- HfTiRhIr (F-43m, No. 216): r2SCAN plasma frequency 5.76 eV, rms Fermi velocity 4.44 ×10⁵ m/s, resistivity times mean free path 6.85 ×10⁻¹⁶ Ω m²
- Y3ScP4 (Cmmm, No. 65): r2SCAN mean Bader basin volume (Y) 14.8 Å³, mean Bader basin volume (Sc) 11.2 Å³, mean Bader basin volume (P) 30.0 Å³
- Fe(110) on Pb-ended PbTiO3(100) (tetragonal perovskite structure): r2SCAN+rVV10 with HSE06 band edges electron barrier 0.830 eV
- Zr2Ti2NbN5 (R-3m, No. 166), Nb-site W, site fraction 1/4: rMS-RPBEl (remark: doubtful: it includes the strain energy of another functional's geometry) substitution energy 2.47 eV
- Ba2FeScO5 (Cmc21, No. 36): r2SCAN+U shifted to the HSE06 gap onset of direct absorption at 1 per μm 4.33 eV, calculated onset above band gap 0.07 eV, onset of direct absorption at 10 per μm 4.66 eV, direct absorption at 589 nm 0.00 per μm, efficiency of an ideal solar cell 0.5 μm thick by direct absorption 0.0 %
- La2CuAlS5 (Cmc21, No. 36): r2SCAN bulk modulus 72 GPa
- BaIr2P2 (I4/mmm, No. 139): r2SCAN mean Bader basin volume (Ba) 25.6 Å³, mean Bader basin volume (Ir) 18.7 Å³, mean Bader basin volume (P) 18.4 Å³
- K2GaB5O10·4H2O (C2221, No. 20): r2SCAN shifted to the HSE06 gap refractive index at long wavelengths 1.50, electronic permittivity 2.24, refractive index at 589 nm 1.51, birefringence at long wavelengths 0.030, birefringence at 589 nm 0.031, Abbe number 78